At the HSE06+D3(BJ) level, C14H14Cl2N2OZn [P-1] (remark: doubtful: the cell isn't fully relaxed) shows a volume of the conventional unit cell of 725.7 Å³ and a number of atoms in the cell of 68.
According to r2SCAN+rVV10, Ti5Ru8Sn3 [Pm-3m] has a volume of the conventional unit cell of 239.4 Å³, a number of formula units Z of 1 and a volume per atom of 14.96 Å³.
According to r²SCAN, hexagonal NaReN2 [P-6m2] has a volume of the conventional unit cell (Z = 1) of 41.92 Å³.
According to MACE-MPA-0+D3(BJ) (machine-learned potential), ZrGeSi2O8 [P1] has a volume of the conventional unit cell (Z = 2) of 368.8 Å³.
At the rVV10 level, C2H10N2Te5 [P21212] shows a volume of the conventional unit cell of 584.7 Å³ and a number of atoms in the cell of 38.
At the GGA-PBE level, tetragonal Mo3WPt6Au6 [I4mm] shows a volume of the conventional unit cell (32 atoms) of 534.8 Å³.
According to B3LYP, spinel iron orthogermanate has a volume of the conventional unit cell of 612.6 Å³ and a number of atoms in the cell of 56.
According to r2SCAN+rVV10, BaSr4O5 [R-3m] has a volume of the conventional unit cell (hexagonal axes) of 1055 Å³ and a number of atoms in the cell of 60.
According to HSE06+D3, orthorhombic Tl2Cu2SnS4 [Ibam] has a volume of the conventional unit cell of 781.2 Å³ and a number of formula units Z of 4.
According to GGA-PBEsol, orthorhombic SrCa2As2P [Amm2] has a volume of the conventional unit cell (Z = 4) of 628.7 Å³ and a volume per atom of 26.19 Å³.
According to r2SCAN+rVV10, Nb2Ni3P4 [P-3m1] has a volume of the conventional unit cell of 255.8 Å³ and a number of atoms in the cell of 18.
At the GGA-PBEsol level, tetragonal AlSnS2 [I4/mcm] shows a volume of the conventional unit cell of 367.6 Å³, a number of formula units Z of 4 and a volume per atom of 22.98 Å³.
According to optB88-vdW, Hg3SeTe2 [Cm] has a volume of the conventional unit cell of 413.8 Å³, a number of atoms in the cell of 12 and a volume per atom of 34.49 Å³.
According to MACE-MPA-0 (machine-learned potential), tetragonal La2RhIn4Ge2 [I4/mmm] has a volume of the conventional unit cell of 447.5 Å³, a number of formula units Z of 2 and a volume per atom of 24.86 Å³.
According to HSE, trigonal MgLaAg2Cu2 [P-3m1] has a volume of the conventional unit cell (6 atoms) of 121.7 Å³.
According to r²SCAN, cubic La3S4 [I-43d] has a volume of the conventional unit cell (28 atoms) of 671.7 Å³.
At the GFN1-xTB (tight binding) level, trigonal GaAl3SbAs3 [P3m1] shows a volume of the conventional unit cell (8 atoms) of 185.2 Å³.
According to MACE-MPA-0 (machine-learned potential), orthorhombic Na2Be2AsP [Imma] has a volume of the conventional unit cell of 400.2 Å³, a number of atoms in the cell of 24 and a volume per atom of 16.68 Å³.
At the r²SCAN level, hexagonal Y3AlTiS7 [P63] shows a volume of the conventional unit cell (Z = 2) of 499.0 Å³.
At the r2SCAN+rVV10 level, monoclinic gallium(II) sulfide (GaS) [C2/m] shows a volume of the conventional unit cell of 522.2 Å³ and a number of formula units Z of 12.
At the r²SCAN level, orthorhombic LiScFe2Ge2 [Pmn21] shows a volume of the conventional unit cell of 191.5 Å³, a number of atoms in the cell of 12 and a volume per atom of 15.96 Å³.
At the AM05 level, zinc-blende indium(III) nitride shows a volume of the conventional unit cell (8 atoms) of 127.7 Å³.
According to MACE-MPA-0 (machine-learned potential), CoAgCu3 [R3m] has a volume of the conventional unit cell (hexagonal axes) of 197.7 Å³, a number of atoms in the cell of 15 and a volume per atom of 13.18 Å³.
According to GGA-PBEsol, rhombohedral TmInTe2 [R-3m] has a volume of the conventional unit cell (hexagonal axes) of 371.5 Å³ and a number of atoms in the cell of 12.
According to r2SCAN+rVV10, PbHg3ZnS5 [R3m] has a volume of the conventional unit cell (hexagonal axes, 30 atoms) of 772.5 Å³.
At the MACE-MPA-0 (machine-learned potential) level, Ag2O [P42/mnm] shows a volume of the conventional unit cell of 99.99 Å³, a number of atoms in the cell of 6 and a volume per atom of 16.67 Å³.
At the r2SCAN+rVV10 level, triclinic Ca4Ag4Bi4Ge4(OH)3Se14Cl [P-1] shows a volume of the conventional unit cell of 1605 Å³, a number of formula units Z of 2 and a volume per atom of 21.69 Å³.
At the GGA-PBE level, rhombohedral Y2CoAl6Si4 [R-3m] shows a volume of the conventional unit cell (hexagonal axes, Z = 3) of 739.0 Å³ and a volume per atom of 18.95 Å³.
According to r²SCAN, orthorhombic Ti3TaC3 [Cmcm] has a volume of the conventional unit cell of 325.3 Å³ and a number of formula units Z of 4.
At the EAM (force field) level, hexagonal ZrPdAg [P63/mmc] shows a volume of the conventional unit cell (6 atoms) of 112.1 Å³.
At the GGA-PBEsol level, BeHgCuS3 [Imm2] shows a volume of the conventional unit cell (12 atoms) of 219.0 Å³ and a volume per atom of 18.25 Å³.
At the MACE-MPA-0 (machine-learned potential) level, cubic WNiAl2 [Fm-3m] shows a volume of the conventional unit cell of 215.7 Å³, a number of formula units Z of 4 and a volume per atom of 13.48 Å³.